DFT results

r2SCAN+rVV10 with HSE06 band edges run on Fddd TiSi2(111) on Pnma YScO3(001) (remark: this method failed a lab check: a barrier's change between two metals on one substrate) finished: electron barrier = 2.61 eV, hole barrier = 3.69 eV
r2SCAN+rVV10 with HSE06 band edges run on cubic LaRu2(100)/trigonal Sm2O2S(01-11) Schottky contact (remark: this method failed a lab check: a barrier's change between two metals on one substrate; 4f levels left out) finished: electron barrier = 1.21 eV, hole barrier = 2.72 eV
r2SCAN+rVV10 with HSE06 band edges run on L12 ScRh3(100)/tetragonal SrS2(001) Schottky contact (remark: this method failed a lab check: a barrier's change between two metals on one substrate) finished: electron barrier = 1.14 eV, hole barrier = 1.23 eV
r2SCAN+rVV10 with HSE06 band edges run on Ba(110) on SrO(001) (rock salt structure) finished: electron barrier = 0.75 eV
r2SCAN with HSE06 band edges run on interface between Y3Si5 and Si(110), with Sc segregation (remark: this method failed its lab check) finished: electron barrier = 0.37 eV, hole barrier = 0.75 eV
r2SCAN+rVV10 with HSE06 band edges run on Fd-3m LaPt2(100) on Pnma GeS(001) (remark: this method failed a lab check: a barrier's change between two metals on one substrate) finished: electron barrier = 0.99 eV, hole barrier = 0.70 eV
r2SCAN with HSE06 band edges run on YIr on CdSe(10-10) (remark: this method failed its lab check) finished: electron barrier = -0.33 eV, hole barrier = 1.74 eV
r2SCAN with HSE06 band edges run on interface between Ru2Si and Si(001), with Te segregation (remark: this method failed its lab check) finished: electron barrier = 0.29 eV, hole barrier = 0.83 eV
r2SCAN+rVV10 with HSE06 band edges run on CuPd(110) on bixbyite-structured In2O3(110) finished: electron barrier = 0.19 eV
r2SCAN+rVV10 with HSE06 band edges run on cubic LiZn(100)/tetragonal Cu2ZnSiTe4(001) Schottky contact (remark: this method failed a lab check: a barrier's change between two metals on one substrate) finished: electron barrier = 0.16 eV, hole barrier = 0.72 eV
r2SCAN+rVV10 with HSE06 band edges run on hexagonal AuSn(10-11)/cubic RuSi(100) Schottky contact (remark: this method failed a lab check: a barrier's change between two metals on one substrate) finished: electron barrier = 0.426 eV
r2SCAN+rVV10 with HSE06 band edges run on P4/nmm ZrSiS(001) on Fd-3m Lu2Ti2O7(100) (remark: this method failed a lab check: a barrier's change between two metals on one substrate) finished: electron barrier = 0.452 eV, hole barrier = 3.82 eV
r2SCAN+rVV10 with HSE06 band edges run on P41212 Ti5Si4(001) on P4/nmm BaHI(001) (remark: this method failed a lab check: a barrier's change between two metals on one substrate) finished: electron barrier = 1.31 eV, hole barrier = 2.18 eV
r2SCAN+rVV10 with HSE06 band edges run on fcc Au(100)/orthorhombic SrSnO3(010) Schottky contact (remark: this method failed a lab check: a barrier's change between two metals on one substrate) finished: electron barrier = 1.27 eV, hole barrier = 2.30 eV
r2SCAN with HSE06 band edges run on interface between Ti3Pd5 and AlGaN2(10-10) (remark: this method failed its lab check) finished: electron barrier = 1.27 eV, hole barrier = 2.91 eV
r2SCAN with HSE06 band edges run on interface between ZrNi3 and AlN(0001) (remark: this method failed its lab check) finished: electron barrier = 2.99 eV, hole barrier = 2.62 eV